{"compound": "LuOF", "space_group": "R-3m, No. 166", "method": "derived from VASP (r2SCAN) and from harmonic phonons (PBEsol)", "volumetric heat capacity at 298 K (PBEsol, harmonic approximation) [MJ/(m³·K)]": 2.76}